Ag3VO4 (space group C2/c)
functional: r2SCAN
unit cell volume: 462.3 Å³
number of formula units Z: 4

TlCaTiNbO6 (space group R3, no. 146)
functional: r2SCAN
volume of the conventional unit cell (hexagonal axes): 381.3 Å³
number of formula units Z: 3